DFT results

With MACE-MPA-0 (machine-learned potential), we obtain for rhombohedral Al3InBAs5 (R3m) a cell volume (hexagonal axes, Z = 3) of 682.8 Å³. Calculations on rutile-type iridium oxide with vdW-DF-cx yield a conventional cell volume (6 atoms) of 63.58 Å³ and a volume per atom of 10.60 Å³. With DFT (r2SCAN), we obtain for orthorhombic Tc2Y (Pnnm) a unit cell volume (24 atoms) of 443.5 Å³. Calculations on Hf26Ta2Mo4C19N13 (P4/mmm) with DFT (r2SCAN) yield a conventional cell volume of 757.8 Å³, a number of atoms in the cell of 64 and a volume per atom of 11.84 Å³. With r2SCAN+rVV10, we obtain for trigonal Th8SbAs3O4N4 (P3m1) a cell volume (20 atoms) of 404.0 Å³. Calculations on triclinic BiB2O3F3 (P1) with hybrid DFT (HSE06) yield a unit cell volume (Z = 1) of 123.3 Å³. With r2SCAN+U, we obtain for orthorhombic VZnSiO4 (Imma) a unit cell volume of 275.5 Å³, a number of formula units Z of 4 and a volume per atom of 9.840 Å³. With DFT (r2SCAN), we obtain for YPt2Ga (P63/mmc) a cell volume V (Z = 2) of 149.2 Å³. Calculations on tetragonal Ni3CoTi4Ge4 (I-42m) with DFT (PBEsol) yield a volume of the conventional unit cell of 326.9 Å³, a number of atoms in the cell of 24 and a volume per atom of 13.62 Å³. With DFT (r2SCAN), we obtain for orthorhombic GeSi2N4 (Pnma) a unit-cell volume of 317.2 Å³ and a number of atoms in the cell of 28. With PET-OMAD-S (machine-learned potential), we obtain for rhombohedral HgTiS2 (R-3m) a unit cell volume (hexagonal axes, Z = 3) of 239.9 Å³. With DFT (PBEsol), we obtain for orthorhombic NiNbTi2 (Cmmm) (remark: doubtful: it relaxed to a cell whose proportions differ from the given one's by over 8%) a cell volume of 119.3 Å³ and a number of atoms in the cell of 8. With HISS, we obtain for cubic niobium monocarbide a conventional cell volume (Z = 4) of 87.53 Å³. Calculations on orthorhombic Ga4As2O9 (Pmna) with DFT (r2SCAN) yield a unit cell volume of 726.0 Å³, a number of atoms in the cell of 60 and a volume per atom of 12.10 Å³. With PBE+D3(BJ), we obtain for monoclinic BiSbS3 (Cm) a unit cell volume (20 atoms) of 484.0 Å³ and a volume per atom of 24.20 Å³. Calculations on tetragonal AlInS2 (I4/mcm) with hybrid DFT (HSE06) yield a unit cell volume of 366.7 Å³ and a number of formula units Z of 4.